Computed values

We ran r2SCAN meta-GGA on Ag4Au4In (I4/mmm) and found that its centroid of the Ag-projected phonon DOS is 103 cm^-1, its centroid of the Au-projected phonon DOS is 74 cm^-1 and its centroid of the In-projected phonon DOS is 102 cm^-1. When Zr9V4S (Cmcm) is calculated with r2SCAN meta-GGA, the centroid of the Zr-projected phonon DOS is 131 cm^-1, the centroid of the V-projected phonon DOS is 170 cm^-1 and the centroid of the S-projected phonon DOS is 248 cm^-1.